First-principles data

| Crystal | Symmetry | Case | Theory | Remark | Result |
|---|---|---|---|---|---|
| TaSeO₅ | P1, No. 1 | - | r²SCAN | - | electron mass (at 20° from a) 0.67 m_e; electron mass (at 4° from [1−11]) 1.7 m_e; electron mass (at 6° from [111]) 3.4 m_e |
| K4CdF6 | R-3c | - | HSE06 | - | calculated least direct gap 6.95 eV; calculated band gap with spin-orbit coupling 6.83 eV |
| V₃B₄(001) (Immm)/Hf₂N₂S(0001) (P-3m1) | - | - | r2SCAN+rVV10 with HSE06 band edges | this method failed a lab check: a barrier's change between two metals on one substrate | electron barrier 0.18 eV; hole barrier 1.57 eV |
| YMg₇Ag₅ | Imm2, No. 44 | - | r²SCAN | - | wavelength (dip in reflectance) 440 nm; reflectance (dip in reflectance) 55 % |
| CaY2Ge4O12 | Cmme | at 600 K | r²SCAN | - | lattice thermal conductivity 1.9 W/(m K); isotopically pure lattice thermal conductivity 2.0 W/(m K); lattice thermal conductivity in 100 nm grains 1.7 W/(m K); lattice thermal diffusivity 0.69 mm²/s; isochoric heat capacity 2.82 MJ/(m³ K); heat capacity weighted anharmonic linewidth percent of frequency 5.0 |
| Cu3BiS4 | I-42m | - | PET-OMAD-S (machine-learned potential) | - | volume 19.6 Å³ per atom |
| SrPt(SO4)2 | C2/m | - | r²SCAN | - | electron density of states mass 11 m_e; effective density of conduction states at 300 K 9.4e+20 per cm³; distance to the next conduction band 3.60 eV; hole mass 4.1 m_e; hole density of states mass 9.5 m_e; effective density of valence states at 300 K 7.3e+20 per cm³ |
| ZnAlSbTe | R3m, No. 160 | - | AMSET without the carriers' screening of phonons (r2SCAN's bands fitted to HSE06's, with spin-orbit coupling) | - | Seebeck coefficient with 10¹⁹ electrons per cm³ at 900 K by AMSET -399 μV/K; rate at which polar phonons scatter electrons in the pure crystal at 900 K 62.0 per ps |
| BaCaMgP2 | Cmc21 | - | r²SCAN | - | lattice thermal conductivity in its best direction at 300 K by the Boltzmann equation in r2SCAN 3.61 W/(m K) |
| breyite (CaSiO3) | P-1 | - | GW (G₀W₀@r2SCAN) | - | calculated least direct gap 7.98 eV; quasiparticle weight at valence top 0.80; quasiparticle weight at conduction bottom 0.87 |
| Sr₃Ga₂SnSi | Imm2, No. 44 | - | HSE06 | without LO-TO splitting | highest zone-center phonon frequency 274 cm⁻¹ |
| Au₆AlBi | P4/mmm, No. 123 | - | r²SCAN | - | field gradient Vzz (Al) -1.92 ×10²¹ V/m²; field gradient's asymmetry (Al) 0.00; quadrupole coupling size (Al) 6.82 MHz; highest NQR line (Al) 2.05 MHz; field gradient Vzz (Bi) -22.3 ×10²¹ V/m²; field gradient's asymmetry (Bi) 0.00 |
| non-crystalline Hf₀.₆₃Si₀.₂₇Ta₀.₁O₂.₀₅ | - | - | r2SCAN+rVV10 | a learned potential made the glass | density 7.16 g/cm³ |
| Nb₃Ir | Pm-3n, No. 223 | - | r²SCAN | - | interband ε2 (0.5 eV) 76; interband ε2 (0.75 eV) 76; interband ε2 (1 eV) 66; interband ε2 (1.25 eV) 46; interband ε2 (1.5 eV) 43; interband ε2 (2 eV) 35 |
| Mg₃Ta₂O₈ | I4₁/a, No. 88 | - | r²SCAN | - | static dielectric constant 27.1 |
| Mg₃HgPo₄ | P-43m, No. 215 | - | r2SCAN+rVV10 | - | field gradient's asymmetry (Po) 0.00 |
| DyRhIn₅ | P4/mmm, No. 123 | - | r²SCAN | - | mean Bader basin volume (Dy) 18.1 Å³; mean Bader basin volume (Rh) 21.3 Å³; mean Bader basin volume (In) 23.9 Å³ |
| SrV₂O₆ | C2/m, No. 12 | - | r²SCAN | - | lowest optical phonon at the zone centre (negative if imaginary) 86.65 cm⁻¹; mean electronic relative permittivity 4.557; long-wavelength refractive index (mean over directions) 2.135 |
| Al₃In₃Se₂S₄ | P1, No. 1 | - | PBEsol | doubtful: the gap is so narrow that the bands may be inverted | mean electron effective mass 0.25 electron masses |
| MgMnGa2 | P4/mmm | - | r²SCAN | - | electrons per atom (filled shells, Mn 3d) 5.7; band centre from the Fermi level (filled shells, Mn 3d) -2.82 eV; electrons per atom (filled shells, Ga 4s) 1.3; band centre from the Fermi level (filled shells, Ga 4s) -6.56 eV; electrons per atom (filled shells, Ga 4p) 2.7; band centre from the Fermi level (filled shells, Ga 4p) -3.49 eV |
| B20 CoSi | P2₁3, No. 198 | isolated Pd solute atom | r²SCAN | it replaces Co | change of volume 6.3 Å³ per solute atom |
| BaSr₂Zn₂Si₂ | R-3m, No. 166 | - | r2SCAN+rVV10 | - | absorption of a small sphere in water (400 to 700 nm) 20 μm²/μm³; absorption of a small sphere in water (700 to 1350 nm) 6.4 μm²/μm³ |
| HfN(100) (Fm-3m) on LuNbO₄(010) (C2/c) | - | - | r2SCAN+rVV10 | - | shortest distance across 2.05 Å; interface dipole -2.07 eV |
| K₂PuBr₅ | Pnma, No. 62 | - | r2SCAN+U | - | electrons per atom (filled shells, K 3p) 6.0; band centre from the valence band top (filled shells, K 3p) -12.53 eV; electrons per atom (filled shells, Pu 6d) 1.9; electrons per atom (filled shells, Pu 5f) 5.2; band centre from the valence band top (filled shells, Pu 5f) -0.64 eV; electrons per atom (filled shells, Br 4p) 5.5 |